{"compound": "Ag3PdCl8", "space_group": "R-3m, no. 166", "method": "r2SCAN+rVV10", "energy above the convex hull [meV/atom]": 42, "E_coh per atom [eV atom⁻¹]": 2.64, "electronic DOS g(EF) [per eV per atom]": 0.62, "bare electronic specific heat coefficient γ [mJ/(mol K²)]": 17.6, "crystal density [g/cm³]": 4.12}
{"compound": "Ba3TiNb2O9", "space_group": "P-3m1, no. 164", "method": "r2SCAN+U", "energy above the convex hull [meV/atom]": 0.0, "electronic DOS g(EF) [per eV per atom]": 0.22, "bare electronic specific heat coefficient γ [mJ/(mol K²)]": 7.8, "crystal density [g/cm³]": 6.49}
{"compound": "NiIrTe4", "space_group": "P2/m, no. 10", "method": "r2SCAN+rVV10", "energy above the convex hull [meV/atom]": 5, "E_coh per atom [eV atom⁻¹]": 4.04, "electronic DOS g(EF) [per eV per atom]": 0.33, "bare electronic specific heat coefficient γ [mJ/(mol K²)]": 4.62, "crystal density [g/cm³]": 8.91, "formation energy with SOC [eV atom⁻¹]": -0.280}
{"compound": "NaGa2UI8", "space_group": "P2/m, no. 10", "method": "r2SCAN+U", "energy above the convex hull [meV/atom]": 176, "electronic DOS g(EF) [per eV per atom]": 0.50, "bare electronic specific heat coefficient γ [mJ/(mol K²)]": 14.2, "crystal density [g/cm³]": 4.87, "density of states at the Fermi level with spin-orbit coupling [per eV per atom]": 0.48}
{"compound": "HfMnC", "space_group": "P-62m, no. 189", "method": "r²SCAN", "energy above the convex hull [meV/atom]": 470, "E_coh per atom [eV atom⁻¹]": 5.99, "electronic DOS g(EF) [per eV per atom]": 0.33, "bare electronic specific heat coefficient γ [mJ/(mol K²)]": 2.37, "crystal density [g/cm³]": 12.24, "formation energy with SOC [eV atom⁻¹]": -0.257}
{"compound": "Sc4IrCu2In", "space_group": "R-3m", "method": "r²SCAN", "energy above the convex hull [meV/atom]": 23, "E_coh per atom [eV atom⁻¹]": 4.75, "electronic DOS g(EF) [per eV per atom]": 0.58, "bare electronic specific heat coefficient γ [mJ/(mol K²)]": 10.88, "crystal density [g/cm³]": 6.98, "formation energy with SOC [eV atom⁻¹]": -0.570}
{"compound": "LiNiRhO4", "space_group": "Imma", "method": "r2SCAN+U", "energy above the convex hull [meV/atom]": 16, "electronic DOS g(EF) [per eV per atom]": 0.22, "bare electronic specific heat coefficient γ [mJ/(mol K²)]": 3.57, "crystal density [g/cm³]": 5.34}
{"compound": "Ti2NbNi", "space_group": "P4/mmm, no. 123", "method": "r²SCAN", "energy above the convex hull [meV/atom]": 58, "E_coh per atom [eV atom⁻¹]": 5.27, "electronic DOS g(EF) [per eV per atom]": 1.11, "bare electronic specific heat coefficient γ [mJ/(mol K²)]": 10.48, "crystal density [g/cm³]": 6.70}
{"compound": "MgHf3Ni8", "space_group": "R3m, no. 160", "method": "r²SCAN", "energy above the convex hull [meV/atom]": 30, "E_coh per atom [eV atom⁻¹]": 5.26, "electronic DOS g(EF) [per eV per atom]": 0.54, "bare electronic specific heat coefficient γ [mJ/(mol K²)]": 15.2, "crystal density [g/cm³]": 10.77, "formation energy with SOC [eV atom⁻¹]": -0.432}
{"compound": "CrFe3", "space_group": "Fm-3m", "method": "r²SCAN", "energy above the convex hull [meV/atom]": 140, "E_coh per atom [eV atom⁻¹]": 4.23, "electronic DOS g(EF) [per eV per atom]": 0.76, "bare electronic specific heat coefficient γ [mJ/(mol K²)]": 7.16, "crystal density [g/cm³]": 7.63}
{"compound": "MoCr2Ga", "space_group": "P42/mmc, no. 131", "method": "r²SCAN", "energy above the convex hull [meV/atom]": 123, "E_coh per atom [eV atom⁻¹]": 3.85, "electronic DOS g(EF) [per eV per atom]": 0.51, "bare electronic specific heat coefficient γ [mJ/(mol K²)]": 4.80, "crystal density [g/cm³]": 8.00}
{"compound": "Sc9MgIn2", "space_group": "P4/mmm", "method": "r²SCAN", "energy above the convex hull [meV/atom]": 33, "E_coh per atom [eV atom⁻¹]": 3.79, "electronic DOS g(EF) [per eV per atom]": 0.78, "bare electronic specific heat coefficient γ [mJ/(mol K²)]": 22.1, "crystal density [g/cm³]": 3.87}